Interstitial arsenic diffusion in cadmium telluride (singly positive) was studied in DFT-r2SCAN (remark: this method missed its lab check), where its migration energy barrier for 3D percolation equals 0.59 eV.
Al migration by the vacancy mechanism in Si (diamond-cubic, on Si's site, paired with a vacancy of Si, charge 0, unpaired electrons: 1) was studied in RPA+ on HSE06's orbitals (remark: HSE06's gap at that k-point is only 0.41 eV in one structure, and the RPA is unsure at small gaps; The program warned of gap_may_close and lost_moment; this method missed its lab check), where its migration energy barrier for 3D percolation equals 1.65 eV.
Si migration by the interstitial mechanism in GaAs (zinc-blende, charge 0) was studied in DFT-HSE06, where its migration energy barrier for 3D percolation equals 0.75 eV.